DFT results

triclinic C6H16CoN10O8 (space group P-1) was studied in HSE06+D3, where its maximum distance from O to its first-shell neighbors equals 1.263 Å.
Within r2SCAN meta-GGA, tetragonal CaCl2CuO2Sr (space group I4mm) is found to have an E_above_hull of 14 meV/atom, a cohesive energy of 4.65 eV per atom and a density ρ of 4.12 g/cm3.